We ran r2SCAN meta-GGA on Al2TaNbO8 (C2) and found that its mean distance d_avg of the 8 nearest atoms from the Al site is 2.187 angstrom.